Calculated properties

Crystal & Symmetry & Functional & Total magnetic moment [μB per formula unit] \\
\hline
Cu2Ru2O5 & P1 & r2SCAN & 0.15 \\